Calculated properties

1. orthorhombic Sc3Zr2Zn3 (Immm, orthorhombic): r²SCAN unscreened plasma energy of free electrons 3.13 eV, least unscreened plasma energy over polarisations 2.56 eV, lowest plasmon 14.05 eV, sunlight absorbed by an opaque piece 42 %, daylight through a 10 nm film 22 %, width of hyperbolic range 0.00 eV
2. orthorhombic HfO2 (Pca2_1, orthorhombic), (210)-oriented surface, terminated by HfO over HfO and O: r²SCAN outer atoms move out from slab middle (Hf) -0.70 Å, outer atoms move out from slab middle (O) 0.12 Å